DFT results

Zr$_{6}$Sn$_{2}$O (Fm$\bar{3}$m) | r2SCAN+rVV10 | cell volume V: 716.7 Å³ | number of formula units Z: 4 | volume per atom: 19.91 Å³
Heusler Pd$_{2}$ZrSn | r2SCANh | conventional cell volume: 284.8 Å³ | number of atoms in the cell: 16 | volume per atom: 17.80 Å³
Ac2Zr3O9 (Pmma) | r2SCAN meta-GGA | unit cell volume: 845.6 Å³ | number of formula units Z: 4
SrMgNiPdSi$_{2}$ (P2$_{1}$/m) | r2SCAN meta-GGA | cell volume V: 221.3 Å³ | number of atoms in the cell: 12
SrCu$_{2}$O$_{2}$ (I4$_{1}$/amd) | optB86b-vdW | unit cell volume: 292.2 Å³ | number of atoms in the cell: 20
Y$_{2}$Te$_{2}$Se (R$\bar{3}$m) | r2SCAN+rVV10 | unit cell volume (hexagonal axes, 15 atoms): 478.6 Å³ | volume per atom: 31.91 Å³
ZrGeO$_{4}$ (Pmn2$_{1}$) | rigid-ion Morse (force field) | cell volume V (Z = 2): 133.0 Å³
Sn$_{5}$S$_{3}$Te$_{2}$ (C2/m) | optB88-vdW | unit cell volume (20 atoms): 585.5 Å³
MnRu5Al6 (Cmmm) | r2SCAN meta-GGA | volume of the unit cell (24 atoms): 321.4 Å³
Cs$_{3}$AcF$_{7}$ (Cm) | r2SCAN meta-GGA | unit cell volume (22 atoms): 571.1 Å³
CaCuSn$_{3}$ (I4mm) | r2SCAN meta-GGA | unit cell volume (10 atoms): 250.7 Å³ | volume per atom: 25.07 Å³
Zn$_{3}$PSb (Pmm2) | PET-MAD-S 1.6 (machine-learned potential) | unit cell volume (5 atoms): 104.8 Å³ | volume per atom: 20.96 Å³
MgLa$_{2}$Y (P4/mmm) | DFT-LDA | volume of the unit cell: 123.7 Å³ | number of formula units Z: 1 | volume per atom: 30.91 Å³
Li$_{2}$MgF$_{4}$ (Pbam) | r2SCAN+rVV10 | unit cell volume (Z = 2): 134.0 Å³
Ga$_{6}$AlTcSi$_{8}$O$_{28}$ (P1) | r2SCAN meta-GGA | cell volume (Z = 1): 485.8 Å³
Cs$_{3}$NiCl$_{5}$ (C2/m) | r2SCAN+U+rVV10 | cell volume (Z = 4): 1189 Å³